Simulation summary

* TbZrSb in I4/mmm, no. 139: r2SCAN+rVV10 cell volume V (Z = 4) 301.6 Å³
* ZnFeO₂ in P4/mmm, no. 123: PW91 cell volume V (Z = 1) 40.80 Å³
* Sc₃CoAl₃Sn₂ in P6̄2m, no. 189: MACE-MPA-0 (machine-learned potential) cell volume V 172.2 Å³, number of formula units Z 1
* DyCuAl in P6̄2m, no. 189: DFT (r2SCAN) cell volume V (9 atoms) 169.1 Å³
* Rb₂CaH₄ in I4/mmm, no. 139: DFT (PBEsol) cell volume V (Z = 2) 287.2 Å³
* K4Hf2(O2)F10 in Pnnm: r2SCAN+rVV10 cell volume V 515.2 Å³, number of atoms in the cell 36
* Zr3Co2Pd in P4/mmm: DFT (r2SCAN) cell volume V 103.2 Å³, number of formula units Z 1, volume per atom 17.20 Å³
* Cs₂PdCd₆ in P3̄m1, no. 164: DFT (r2SCAN) cell volume V 324.5 Å³, number of formula units Z 1
* AlCr(BO₃)₂ in R3̄, no. 148: hybrid DFT (HSE06) cell volume V (hexagonal axes, Z = 3) 247.5 Å³
* MnFeCo3Pd3 in Pmmm: DFT (LDA) cell volume V 95.34 Å³, number of atoms in the cell 8
* tungsten trisulfide in P4/nmm, no. 129: PET-MAD-S 1.6 (machine-learned potential) cell volume V 226.2 Å³, number of atoms in the cell 8
* chalcopyrite-type zinc germanium phosphide: revPBE+D3(BJ) cell volume V 310.9 Å³, number of atoms in the cell 16
* FeRuSi₂ in P4/mmm, no. 123: DFT (LDA) cell volume V (4 atoms) 44.72 Å³, volume per atom 11.18 Å³
* TaSiC₂ in P6₃mc, no. 186: DFT (PBEsol) cell volume V 97.58 Å³, number of formula units Z 2
* Y₂OsIr₃B₄ in C2, no. 5: DFT (PBE) cell volume V (Z = 2) 295.2 Å³, volume per atom 14.76 Å³
* KDyO₂ in R3̄m, no. 166: SevenNet-l3i5 (machine-learned potential) cell volume V (hexagonal axes) 197.7 Å³, number of atoms in the cell 12, volume per atom 16.47 Å³